Calculated properties

r2SCAN gives YLa$_{2}$SrS$_{4}$ (space group P2/m, #10) a states at the Fermi level per eV per atom of its element (Sr 4d) of 0.26, a states at the Fermi level per eV per atom of its element (La 5d) of 0.88, a states at the Fermi level per eV per atom of its element (La 4f) of 0.19, a states at the Fermi level per eV per atom of its element (Y 4d) of 0.62 and a states at the Fermi level per eV per atom of its element (S 3p) of 0.062.
r2SCAN gives Zr$_{4}$AuS$_{8}$ (space group F-43m, #216) a states at the Fermi level per eV per atom of its element (Au 5d) of 0.038, a states at the Fermi level per eV per atom of its element (Zr 4d) of 0.77 and a states at the Fermi level per eV per atom of its element (S 3p) of 0.070.
r2SCAN gives Ga$_{6}$IrRuBa$_{2}$ (space group Fm-3m, #225) a states at the Fermi level per eV per atom of its element (Ba 5d) of 0.61, a states at the Fermi level per eV per atom of its element (Ru 4d) of 0.63, a states at the Fermi level per eV per atom of its element (Ir 5d) of 0.43, a states at the Fermi level per eV per atom of its element (Ga 4s) of 0.004 and a states at the Fermi level per eV per atom of its element (Ga 4p) of 0.16.
r2SCAN gives In$_{4}$RhSc$_{5}$ (space group P4/mmm, #123) a states at the Fermi level per eV per atom of its element (Sc 3d) of 0.70, a states at the Fermi level per eV per atom of its element (Rh 4d) of 0.51, a states at the Fermi level per eV per atom of its element (In 5s) of 0.019 and a states at the Fermi level per eV per atom of its element (In 5p) of 0.19.
r2SCAN gives In$_{3}$Pt$_{2}$Y (space group P6/mmm, #191) a states at the Fermi level per eV per atom of its element (Y 4d) of 0.61, a states at the Fermi level per eV per atom of its element (Pt 5d) of 0.26, a states at the Fermi level per eV per atom of its element (In 5s) of 0.033 and a states at the Fermi level per eV per atom of its element (In 5p) of 0.28.
r2SCAN gives Ti4NiN2 (space group Cmcm) a states at the Fermi level per eV per atom of its element (Ti 3d) of 0.74, a states at the Fermi level per eV per atom of its element (Ni 3d) of 0.69 and a states at the Fermi level per eV per atom of its element (N 2p) of 0.069.
r2SCAN predicts that W$_{2}$B (space group I4/mcm, #140) has a states at the Fermi level per eV per atom of its element (W 5d) of 0.72 and a states at the Fermi level per eV per atom of its element (B 2p) of 0.083.
r2SCAN predicts that Al$_{3}$ZnIr$_{4}$ (space group R-3m, #166) has a states at the Fermi level per eV per atom of its element (Ir 5d) of 0.16, a states at the Fermi level per eV per atom of its element (Zn 3d) of 0.012 and a states at the Fermi level per eV per atom of its element (Al 3p) of 0.074.
r2SCAN predicts that TiPd3Al (space group Cmcm) has a states at the Fermi level per eV per atom of its element (Ti 3d) of 1.20, a states at the Fermi level per eV per atom of its element (Pd 4d) of 0.22 and a states at the Fermi level per eV per atom of its element (Al 3p) of 0.39.
r2SCAN gives AgScLa (space group P4/nmm, #129) a states at the Fermi level per eV per atom of its element (La 5d) of 1.08, a states at the Fermi level per eV per atom of its element (La 4f) of 0.092, a states at the Fermi level per eV per atom of its element (Sc 3d) of 0.99 and a states at the Fermi level per eV per atom of its element (Ag 4d) of 0.042.
r2SCAN gives Zn$_{2}$NiLa$_{5}$ (space group Pbam, #55) a states at the Fermi level per eV per atom of its element (La 5d) of 0.89, a states at the Fermi level per eV per atom of its element (La 4f) of 0.090, a states at the Fermi level per eV per atom of its element (Ni 3d) of 0.16 and a states at the Fermi level per eV per atom of its element (Zn 3d) of 0.011.
r2SCAN gives Sn$_{4}$Co$_{8}$Y$_{3}$ (space group P6$_{3}$mc, #186) a states at the Fermi level per eV per atom of its element (Y 4d) of 0.40, a states at the Fermi level per eV per atom of its element (Co 3d) of 0.67, a states at the Fermi level per eV per atom of its element (Sn 5s) of 0.017 and a states at the Fermi level per eV per atom of its element (Sn 5p) of 0.28.